crystal & space group & functional & result \\
\hline
GaBP2 & P-3m1 & r2SCAN & cell volume 116.0 Å³; number of atoms in the cell 8 \\
Ga2Zn & Fm-3m & MACE-MPA-0 (machine-learned potential) & cell volume 228.0 Å³; number of formula units Z 4; volume per atom 19.00 Å³ \\
Ti2SrBaO6 & P4mm & r2SCAN & cell volume 125.2 Å³; number of atoms in the cell 10 \\
Cs2LaBr5 & Pnma & HSEsol & cell volume 1211 Å³; number of atoms in the cell 32 \\
Ba7Cr(BO3)6 & P-1 & r²SCAN+U & cell volume (32 atoms) 466.6 Å³ \\
Al2PO5 & P-1 & r2SCAN & cell volume (Z = 2) 155.5 Å³ \\
IrAl3 & P-6m2 & PET-OMAD-S (machine-learned potential) & cell volume (4 atoms) 61.03 Å³ \\
ZnLa2Mg & Fm-3m & PBEsol & cell volume (16 atoms) 435.7 Å³ \\
In8PdNi3 & Pm-3m & r2SCAN & cell volume (12 atoms) 241.2 Å³ \\
AgSbS2 & C2/c & PBEsol & cell volume (16 atoms) 331.2 Å³; volume per atom 20.70 Å³ \\
TiHfO4 & Pmc2_1 & r2SCAN & cell volume 220.8 Å³; number of atoms in the cell 12 \\
In5As2Sb3 & Imm2 & PET-OMat-S (machine-learned potential) & cell volume 673.1 Å³; number of atoms in the cell 20 \\
Rb3CsS2 & P-4m2 & WC & cell volume 235.5 Å³; number of formula units Z 1 \\
AlMoHf6 & I4/mmm & r2SCAN & cell volume 326.0 Å³; number of formula units Z 2; volume per atom 20.38 Å³ \\
Ag7Cu & Fm-3m & SG4 & cell volume 514.3 Å³; number of atoms in the cell 32 \\
SnSe2 & Fdd2 & r2SCAN & cell volume 2591 Å³; number of formula units Z 24 \\